{"formula": "BaNi3V2O8(OH)2", "sg": "R-3m", "xc": "r²SCAN+U", "formation energy per atom [eV per atom]": -2.0}
{"formula": "Ag2HgSnI6", "sg": "P1", "xc": "r²SCAN+rVV10", "principal EFG component Vzz at the Sn site [×10²¹ V/m²]": 1.93, "Sn-site field-gradient asymmetry parameter": 0.69}
{"formula": "CaAuO2", "sg": "C2/m", "xc": "DFT (PBEsol)", "electron band mass [mₑ]": 0.35}
{"formula": "Ni2InAl", "sg": "P6_3/mmc", "xc": "DFT (r2SCAN)", "mean atoms-in-molecules (AIM) basin volume for Ni [Å3]": 15.9, "mean atoms-in-molecules (AIM) basin volume for In [Å3]": 17.1, "mean atoms-in-molecules (AIM) basin volume for Al [Å3]": 7.6}
{"formula": "TaW2Mo", "sg": "Immm", "xc": "DFT (r2SCAN)", "minimum W–Mo interatomic distance [Å]": 2.74, "minimum Ta–Mo interatomic distance [Å]": 2.76}
{"formula": "SrCaGa2Si2", "sg": "P6_3/mmc", "xc": "DFT (r2SCAN)", "mean atoms-in-molecules (AIM) basin volume for Sr [Å3]": 19.9, "mean atoms-in-molecules (AIM) basin volume for Ca [Å3]": 14.7, "mean atoms-in-molecules (AIM) basin volume for Ga [Å3]": 23.4, "mean atoms-in-molecules (AIM) basin volume for Si [Å3]": 27.5}
{"formula": "Zr3TiRh4", "sg": "P4/mmm", "xc": "DFT (r2SCAN)", "CIELAB lightness L*": 75, "a* value": 3, "b* value": 4, "CIE 1976 a,b chroma": 5}
{"formula": "Zr3Ir/SiO2 gate stack", "xc": "DFT (r2SCAN)", "remark": "a learned potential made the glass", "effective work function [eV]": 3.55, "Φm,vac (separated metal slab) [eV]": 3.26, "unrelaxed work of adhesion [J/m^2]": 3.02}
{"formula": "SrLaPb6", "sg": "P4/mmm", "xc": "DFT (r2SCAN)", "V/N [Å³/atom]": 31}
{"formula": "Ba2MgSnS5", "sg": "Cmc2_1", "xc": "r²SCAN+rVV10 and r²SCAN", "remark": "signs depend on the cell's orientation", "piezoelectric stress constant (e15) [C/m2]": -0.52, "piezoelectric stress constant (e24) [C/m2]": 0.27, "piezoelectric stress constant (e31) [C/m2]": -0.13, "piezoelectric stress constant (e32) [C/m2]": 0.27, "piezoelectric stress constant (e33) [C/m2]": 0.11}
{"formula": "Ba2Rh2Ga3", "sg": "C2/m", "xc": "DFT (r2SCAN)", "minimum Rh–Ga interatomic distance [Å]": 2.53, "minimum Ba–Rh interatomic distance [Å]": 3.09}
{"formula": "Hf2V3P2", "sg": "C2/m", "xc": "DFT (r2SCAN)", "density of states at the Fermi energy including spin-orbit interaction [per eV per atom]": 0.43, "cohesive energy with SOC [eV per atom]": 5.59}
{"formula": "CsK2Ho(PO4)2", "sg": "P-3m1", "case": "Cs monovacancy (V_Cs), at the allowed chemical potentials that minimize its formation energy", "xc": "r²SCAN with HSE06 band edges", "remark": "further charges may be stable", "energy of formation for net charge 0 with the electron chemical potential at the VBM [eV]": 1.55, "energy of formation for net charge -1 with the electron chemical potential at the VBM [eV]": 3.12}
{"formula": "Sn6As2PSe6", "sg": "C2/m", "xc": "DFT (LDA)", "remark": "doubtful: it includes the strain energy of another functional's geometry", "mixing energy relative to Sn2PSe2 and Sn2AsSe2 in the R-3m structure [meV atom⁻¹]": 1.444}
{"formula": "BaCaTe4", "sg": "P4/nbm", "xc": "HSE06 + SOC", "intrinsic carrier concentration ni at T = 600 K [cm^-3]": 3.6e+16, "intrinsic carrier concentration ni at T = 900 K [cm^-3]": 9.8e+17}
{"formula": "CdZn7Se8", "sg": "F-43m", "case": "Se-on-Zn antisite (Se_Zn), 24g site at (0.0, 0.25, 0.25), under growth conditions most favorable to the defect", "xc": "r²SCAN with HSE06 band edges", "remark": "further charges may be stable", "energy of formation for net charge +2 with the electron chemical potential at the VBM [eV]": 0.89, "energy of formation for net charge +1 with the electron chemical potential at the VBM [eV]": 1.01, "energy of formation for net charge 0 with the electron chemical potential at the VBM [eV]": 1.59, "energy of formation for net charge -1 with the electron chemical potential at the VBM [eV]": 3.38, "energy of formation for net charge -2 with the electron chemical potential at the VBM [eV]": 5.08}